Calculated properties

r2SCAN+rVV10 predicts that amorphous Sb8As6Te86 (remark: a learned potential made the glass) has a harmonic vibrational heat capacity per unit mass at 500 K of 0.200 J/g·K and a harmonic vibrational heat capacity per unit mass at 600 K of 0.200 J/g·K.
r2SCAN+rVV10 gives melt-quenched amorphous Al₂O₃–HfO₂–SrO (60 mol% Al₂O₃, 24 mol% HfO₂, 16 mol% SrO) (remark: a learned potential made the glass) a harmonic vibrational heat capacity per unit mass at 500 K of 0.668 J/g·K and a harmonic vibrational heat capacity per unit mass at 600 K of 0.699 J/g·K.
r2SCAN+rVV10 predicts that melt-quenched amorphous Al₀.₅₆Si₀.₄₄O₁.₀₇N₀.₄₄ (remark: a learned potential made the glass) has a harmonic vibrational heat capacity per unit mass at 500 K of 0.990 J/g·K and a harmonic vibrational heat capacity per unit mass at 600 K of 1.05 J/g·K.
DFT (r2SCAN) predicts that a-Fe₆₈Zr₂₀P₁₂ (at.%) (remark: a learned potential made the glass) has a harmonic vibrational heat capacity per unit mass at 100 K of 0.233 J/g·K, a harmonic vibrational heat capacity per unit mass at 150 K of 0.310 J/g·K, a harmonic vibrational heat capacity per unit mass at 200 K of 0.349 J/g·K, a harmonic vibrational heat capacity per unit mass at 250 K of 0.370 J/g·K, a harmonic vibrational heat capacity per unit mass at room temperature of 0.383 J/g·K and a harmonic vibrational heat capacity per unit mass at 400 K of 0.397 J/g·K.
r2SCAN+rVV10 gives amorphous Si74C20N6 at 2.515 g/cm³ (remark: a learned potential made the glass) a harmonic vibrational heat capacity per unit mass at 100 K of 0.242 J/g·K, a harmonic vibrational heat capacity per unit mass at 150 K of 0.413 J/g·K, a harmonic vibrational heat capacity per unit mass at 200 K of 0.551 J/g·K, a harmonic vibrational heat capacity per unit mass at 250 K of 0.656 J/g·K, a harmonic vibrational heat capacity per unit mass at room temperature of 0.735 J/g·K and a harmonic vibrational heat capacity per unit mass at 400 K of 0.839 J/g·K.
DFT (r2SCAN) gives amorphous Fe34Co28P24Si14 (remark: a learned potential made the glass) a harmonic vibrational heat capacity per unit mass at 100 K of 0.239 J/g·K, a harmonic vibrational heat capacity per unit mass at 150 K of 0.345 J/g·K, a harmonic vibrational heat capacity per unit mass at 200 K of 0.407 J/g·K, a harmonic vibrational heat capacity per unit mass at 250 K of 0.445 J/g·K, a harmonic vibrational heat capacity per unit mass at room temperature of 0.468 J/g·K and a harmonic vibrational heat capacity per unit mass at 400 K of 0.494 J/g·K.
r2SCAN+rVV10 predicts that amorphous Sn76Ga24 oxide (remark: a learned potential made the glass) has a harmonic vibrational heat capacity per unit mass at 500 K of 0.465 J/g·K and a harmonic vibrational heat capacity per unit mass at 600 K of 0.481 J/g·K.
r2SCAN+rVV10 predicts that amorphous In95Ga5 oxide (remark: a learned potential made the glass) has a harmonic vibrational heat capacity per unit mass at 100 K of 0.168 J/g·K, a harmonic vibrational heat capacity per unit mass at 150 K of 0.241 J/g·K, a harmonic vibrational heat capacity per unit mass at 200 K of 0.296 J/g·K, a harmonic vibrational heat capacity per unit mass at 250 K of 0.336 J/g·K, a harmonic vibrational heat capacity per unit mass at room temperature of 0.364 J/g·K and a harmonic vibrational heat capacity per unit mass at 400 K of 0.398 J/g·K.
r2SCAN+rVV10 predicts that melt-quenched amorphous Nb₂O₅–GeO₂–ZrO₂ (56.2 mol% Nb₂O₅, 21.9 mol% GeO₂, 21.9 mol% ZrO₂) (remark: a learned potential made the glass) has a harmonic vibrational heat capacity per unit mass at 100 K of 0.201 J/g·K, a harmonic vibrational heat capacity per unit mass at 150 K of 0.303 J/g·K, a harmonic vibrational heat capacity per unit mass at 200 K of 0.381 J/g·K, a harmonic vibrational heat capacity per unit mass at 250 K of 0.440 J/g·K, a harmonic vibrational heat capacity per unit mass at room temperature of 0.484 J/g·K and a harmonic vibrational heat capacity per unit mass at 400 K of 0.542 J/g·K.
r2SCAN+rVV10 predicts that melt-quenched amorphous Ge₁₉Se₄₉S₃₂ (at.%) (remark: a learned potential made the glass) has a harmonic vibrational heat capacity per unit mass at 100 K of 0.243 J/g·K, a harmonic vibrational heat capacity per unit mass at 150 K of 0.300 J/g·K, a harmonic vibrational heat capacity per unit mass at 200 K of 0.333 J/g·K, a harmonic vibrational heat capacity per unit mass at 250 K of 0.353 J/g·K, a harmonic vibrational heat capacity per unit mass at room temperature of 0.365 J/g·K and a harmonic vibrational heat capacity per unit mass at 400 K of 0.378 J/g·K.
r2SCAN+rVV10 predicts that melt-quenched amorphous Ge₂₁Te₃₅S₄₄ (at.%) (remark: a learned potential made the glass; the alloy has partly unmixed) has a harmonic vibrational heat capacity per unit mass at 100 K of 0.210 J/g·K, a harmonic vibrational heat capacity per unit mass at 150 K of 0.255 J/g·K, a harmonic vibrational heat capacity per unit mass at 200 K of 0.282 J/g·K, a harmonic vibrational heat capacity per unit mass at 250 K of 0.299 J/g·K, a harmonic vibrational heat capacity per unit mass at room temperature of 0.309 J/g·K and a harmonic vibrational heat capacity per unit mass at 400 K of 0.320 J/g·K.
r2SCAN+rVV10 gives melt-quenched amorphous SiO₂–Y₂O₃–Al₂O₃ (78.8 mol% SiO₂, 16.4 mol% Y₂O₃, 4.8 mol% Al₂O₃) (remark: a learned potential made the glass) a harmonic vibrational heat capacity per unit mass at 500 K of 0.782 J/g·K and a harmonic vibrational heat capacity per unit mass at 600 K of 0.826 J/g·K.
r2SCAN+rVV10 gives melt-quenched amorphous Ge₃₅Te₄₆Se₁₉ (at.%) (remark: a learned potential made the glass) a harmonic vibrational heat capacity per unit mass at 100 K of 0.190 J/g·K, a harmonic vibrational heat capacity per unit mass at 150 K of 0.218 J/g·K, a harmonic vibrational heat capacity per unit mass at 200 K of 0.231 J/g·K, a harmonic vibrational heat capacity per unit mass at 250 K of 0.238 J/g·K, a harmonic vibrational heat capacity per unit mass at room temperature of 0.242 J/g·K and a harmonic vibrational heat capacity per unit mass at 400 K of 0.246 J/g·K.
r2SCAN+rVV10 predicts that melt-quenched amorphous In₅As₃₂Se₆₃ (at.%) (remark: a learned potential made the glass) has a harmonic vibrational heat capacity per unit mass at 500 K of 0.308 J/g·K and a harmonic vibrational heat capacity per unit mass at 600 K of 0.310 J/g·K.
r2SCAN+rVV10 predicts that melt-quenched amorphous La₂O₃–PbO–HfO₂–Bi₂O₃ (36.8 mol% La₂O₃, 27.9 mol% PbO, 25 mol% HfO₂, 10.3 mol% Bi₂O₃) (remark: a learned potential made the glass) has a harmonic vibrational heat capacity per unit mass at 100 K of 0.146 J/g·K, a harmonic vibrational heat capacity per unit mass at 150 K of 0.199 J/g·K, a harmonic vibrational heat capacity per unit mass at 200 K of 0.234 J/g·K, a harmonic vibrational heat capacity per unit mass at 250 K of 0.258 J/g·K, a harmonic vibrational heat capacity per unit mass at room temperature of 0.274 J/g·K and a harmonic vibrational heat capacity per unit mass at 400 K of 0.293 J/g·K.
r2SCAN+rVV10 gives melt-quenched amorphous PbO–TeO₂ (50 mol% PbO, 50 mol% TeO₂) (remark: a learned potential made the glass) a harmonic vibrational heat capacity per unit mass at 100 K of 0.158 J/g·K, a harmonic vibrational heat capacity per unit mass at 150 K of 0.201 J/g·K, a harmonic vibrational heat capacity per unit mass at 200 K of 0.231 J/g·K, a harmonic vibrational heat capacity per unit mass at 250 K of 0.253 J/g·K, a harmonic vibrational heat capacity per unit mass at room temperature of 0.269 J/g·K and a harmonic vibrational heat capacity per unit mass at 400 K of 0.289 J/g·K.